Task: estimate the LDA result for CdS (space group P63mc).
Answer: cell volume V (Z = 4) 195.3 Å³

Task: estimate the PBEsol result for tetragonal Zn$_2$SrGeP (space group I4mm).
Answer: cell volume 201.5 Å³ and number of atoms in the cell 10

Q: What does PBEsol give for monoclinic TiSi$_2$O$_6$ (space group C2)?
A: The conventional cell volume is 265.6 Å³ and the number of formula units Z is 2.

Task: estimate the r2SCAN result for orthorhombic Bi$_2$NiCu$_3$Au$_2$ (space group Amm2).
Answer: unit cell volume (16 atoms) 279.3 Å³

Task: estimate the PET-MAD-S 1.6 (machine-learned potential) result for hexagonal GaInAg$_2$O$_4$ (space group P$\bar{6}$m2).
Answer: conventional cell volume 213.3 Å³ and number of atoms in the cell 16

Task: estimate the r2SCAN result for DyPt2Si (space group Pnma, No. 62).
Answer: cell volume 277.8 Å³, number of atoms in the cell 16 and volume per atom 17.36 Å³

Task: estimate the LDA result for calcite-type GaBO$_3$.
Answer: unit cell volume (hexagonal axes, Z = 6) 253.6 Å³ and volume per atom 8.452 Å³

Q: What does r2SCAN give for cubic HfMgF$_6$ (space group Fm$\bar{3}$m)?
A: The unit cell volume is 500.2 Å³, the number of atoms in the cell is 32 and the volume per atom is 15.63 Å³.

Task: estimate the r2SCAN+rVV10 result for trigonal HgBiCsCl$_6$ (space group P312).
Answer: unit cell volume (Z = 1) 318.9 Å³

Q: What does r2SCAN give for tetragonal ZrUC$_2$ (space group I4$_1$/amd)?
A: The conventional cell volume is 229.3 Å³ and the number of formula units Z is 4.

Task: estimate the r2SCAN result for orthorhombic RuNi$_4$V (space group Cmcm).
Answer: volume of the conventional unit cell (24 atoms) 270.7 Å³

Task: estimate the PBEsol result for body-centered cubic Nb.
Answer: volume of the conventional unit cell (2 atoms) 34.98 Å³

Task: estimate the OFR2 result for hexagonal Ta$_5$Sc (space group P$\bar{6}$2m).
Answer: unit cell volume (6 atoms) 112.9 Å³ and volume per atom 18.82 Å³

Q: What does PBE+D3 give for orthorhombic CuAgO (space group Cmme)?
A: The unit-cell volume is 187.4 Å³ and the number of atoms in the cell is 12.

Task: estimate the r2SCAN+U result for MgZnMn2O6 (space group R3).
Answer: unit cell volume (hexagonal axes) 291.9 Å³, number of formula units Z 3 and volume per atom 9.730 Å³

Q: What does PBEsol give for MnPtTe4 (space group P2/m)?
A: The unit cell volume (6 atoms) is 144.2 Å³.

Q: What does r2SCAN give for AgCr2PaO8 (space group I-4m2)?
A: The unit cell volume is 319.0 Å³, the number of formula units Z is 2 and the volume per atom is 13.29 Å³.

Task: estimate the OFR2 result for tetragonal In$_2$Cu$_4$TiMg (space group P4/mmm).
Answer: unit cell volume 120.3 Å³ and number of atoms in the cell 8

Task: estimate the PBE+D3(BJ) result for rhombohedral LiYH$_2$F$_2$ (space group R3m).
Answer: cell volume (hexagonal axes) 220.3 Å³, number of formula units Z 3 and volume per atom 12.24 Å³

Task: estimate the LDA result for rhombohedral TaNaO$_3$ (space group R3c) (remark: doubtful).
Answer: cell volume V (hexagonal axes) 343.8 Å³ and number of atoms in the cell 30

Task: estimate the PBEsol result for rhombohedral FeRh$_4$ (space group R$\bar{3}$m).
Answer: unit-cell volume (hexagonal axes) 197.1 Å³ and number of formula units Z 3

Task: estimate the HSE06 result for hexagonal SnCuNd$_3$Se$_7$ (space group P6$_3$).
Answer: unit cell volume (24 atoms) 615.6 Å³

Q: What does PBEsol give for tetragonal Al$_2$BP$_2$As (space group I$\bar{4}$m2)?
A: The cell volume V (12 atoms) is 215.2 Å³.

Q: What does PBE give for CsCl-type PdMn?
A: The cell volume V is 29.98 Å³ and the number of atoms in the cell is 2.